[r2SCAN meta-GGA] intermetallic Y2Zn5Al3 (Ibam): ρλ along the worst axis = 16.5 ×10⁻¹⁶ Ω m²
[r²SCAN with spin–orbit coupling] lanthanum gold antimonide (LaAuSb) (P63/mmc) (remark: The undoped crystal's own electrons and holes change the coefficient by 10 μV/K or more up to 10²⁰ per cm³ at 300 K, up to 10²⁰ at 600 K and up to 10²⁰ at 900 K, and the second set's often at heavier doping and lower temperature too. Those values, of which some even have their sign reversed, hang on the overlap, and on giving electrons and holes the same relaxation time. r2SCAN can close a real gap): intrinsic carrier concentration at 300 K = 3.2e+19 cm⁻³, intrinsic carrier concentration at 600 K = 5.9e+19 cm⁻³, intrinsic carrier concentration at 900 K = 1e+20 cm⁻³
[r2SCAN meta-GGA] zirconium copper sulfide (Zr3CuS) (Cmcm): n(Zr 4d) per atom summed over filled states = 3.2, occupied Zr 4d band centre relative to EF = -2.07 eV, n(Cu 3d) per atom summed over filled states = 9.6, occupied Cu 3d band centre relative to EF = -3.49 eV, n(S 3p) per atom summed over filled states = 4.4, occupied S 3p band centre relative to EF = -6.02 eV
[r2SCAN meta-GGA] actinium magnesium niobium nitride (AcMg2NbN4) (Pmn21): electron m* (∥ a) = 0.44 m0, electron effective mass along [010] = 0.69 m0, electron effective mass along c = 0.69 m0